Simulation summary

With r2SCAN meta-GGA, we obtain for Mn3Fe2Ge3 (space group P63/mcm) a 4p orbital population per Ge atom (occupied states) of 3.3 and a centroid of the occupied Ge 4p PDOS (E_F = 0) of -4.44 eV.
Calculations on the (112) surface of Ba3Cu2O5 (space group Immm) (ending in half a plane of BaO over Cu) with r2SCAN meta-GGA yield an outward displacement of the outermost O atoms relative to the slab centre of -0.18 Å and an outward displacement of the outermost Ba atoms relative to the slab centre of -0.10 Å.